Simulation summary

GGA-PBEsol predicts that WTaAl2 [P4/mmm] (on the lattice of TiTaAl2) (remark: without LO-TO splitting) has a highest phonon wavenumber at q = 0 (without LO–TO splitting) of 320 1/cm.